Computed values

According to r2SCAN meta-GGA, Y7Zn (P4/mmm) has a magnetic moment per atom of 0.00 μB per atom.